Simulation summary

## Zr3Zn2O (P4_132)
DFT-PBEsol results
conventional cell volume: 376.3 Å³
number of atoms in the cell: 24
volume per atom: 15.68 Å³

## MgHg2S2Se (P3m1)
PET-OMAD-S (machine-learned potential) results
conventional cell volume (Z = 1): 152.9 Å³
volume per atom: 25.49 Å³

## Li3Th(CN2)3(N3) (R-3m)
DFT-r2SCAN results
conventional cell volume (hexagonal axes, Z = 3): 610.1 Å³

## BeHg4STe4 (Imm2)
DFT-PBEsol results
conventional cell volume (Z = 2): 594.3 Å³